Calculated properties

[r²SCAN with HSE06 band edges] orthorhombic Ba2SiO4 in Pnma, interstitial H, in the growth that favours it most: formation energy with the Fermi level at midgap = 1.24 eV